At the r2SCAN+rVV10 with HSE06 band edges level, substitutional lead on the bismuth site in SrBi<sub>2</sub>O<sub>4</sub> (space group C2/m) (crystallographic site 4i, (x, y, z) = (0.42, 0, 0.73)) shows a zero phonon line (electron capture at charge 0) of 2.52 eV, a relaxation energy (electron capture at charge 0) of 0.72 eV, a mean phonon energy (electron capture at charge 0) of 41 meV, a lower bound on the Huang Rhys factor (electron capture at charge 0) of 17.5, a classical barrier to nonradiative capture (electron capture at charge 0) of 1.13 eV and an emission peak if radiative (electron capture at charge 0) of 1.80 eV.

At the r2SCAN with HSE06 band edges level, a magnesium-site vacancy in zinc-blende magnesium sulfide shows a zero phonon line (electron capture at charge -1) of 1.87 eV, a relaxation energy (electron capture at charge -1) of 0.67 eV, a mean phonon energy (electron capture at charge -1) of 37 meV, a lower bound on the Huang Rhys factor (electron capture at charge -1) of 17.9, a classical barrier to nonradiative capture (electron capture at charge -1) of 0.53 eV and an emission peak if radiative (electron capture at charge -1) of 1.19 eV.

At the r2SCAN with HSE06 band edges level, substitutional sulfur on the oxygen site in beta-boron oxide (Wyckoff site 4a, x = 0, y = 0.25, z = 0.93) shows a zero phonon line (electron capture at charge +1) of 8.26 eV, a relaxation energy (electron capture at charge +1) of 1.11 eV, a mean phonon energy (electron capture at charge +1) of 111 meV, a lower bound on the Huang Rhys factor (electron capture at charge +1) of 10.0 and an emission peak if radiative (electron capture at charge +1) of 7.15 eV.

According to r2SCAN with HSE06 band edges, Zr on La's site in LaVO4 (space group P21/c) (remark: further charges may be stable) has a zero phonon line (hole capture at charge 0) of 3.93 eV, a relaxation energy (hole capture at charge 0) of 1.08 eV, a mean phonon energy (hole capture at charge 0) of 76 meV, a lower bound on the Huang Rhys factor (hole capture at charge 0) of 14.2, a classical barrier to nonradiative capture (hole capture at charge 0) of 1.88 eV and an emission peak if radiative (hole capture at charge 0) of 2.85 eV.

According to r2SCAN+rVV10 with HSE06 band edges, substitutional nitrogen on the sulfur site in Si<sub>2</sub>Se<sub>3</sub>S (space group Cm) (remark: further charges may be stable) has a zero phonon line (electron capture at charge 0) of 1.63 eV, a relaxation energy (electron capture at charge 0) of 0.71 eV, a mean phonon energy (electron capture at charge 0) of 49 meV, a lower bound on the Huang Rhys factor (electron capture at charge 0) of 14.5, a classical barrier to nonradiative capture (electron capture at charge 0) of 0.29 eV and an emission peak if radiative (electron capture at charge 0) of 0.91 eV.

At the DD-RSH-CAM level, interstitial titanium in zinc selenide (remark: further charges may be stable) shows a zero phonon line (hole capture at charge +1) of 2.30 eV and an emission peak if radiative (hole capture at charge +1) of 1.86 eV.

According to r2SCAN+rVV10 with HSE06 band edges, substitutional carbon on the phosphorus site in K<sub>3</sub>Na<sub>2</sub>SnP<sub>3</sub> (space group Cmce) (8f site, fractional coordinates 0, 0.2, 0.41) has a zero phonon line (hole capture at charge -1) of 1.22 eV, a relaxation energy (hole capture at charge -1) of 0.38 eV, a mean phonon energy (hole capture at charge -1) of 29 meV, a lower bound on the Huang Rhys factor (hole capture at charge -1) of 13.5, a classical barrier to nonradiative capture (hole capture at charge -1) of 0.45 eV and an emission peak if radiative (hole capture at charge -1) of 0.83 eV.

At the r2SCAN with HSE06 band edges level, a fluorine self-interstitial in lithium hexafluorotantalate (space group R-3) shows a zero phonon line (electron capture at charge 0) of 5.33 eV, a mean phonon energy (electron capture at charge 0) of 56 meV, an emission peak if radiative (electron capture at charge 0) of 3.11 eV and an emission width at 300 K (electron capture at charge 0) of 0.93 eV.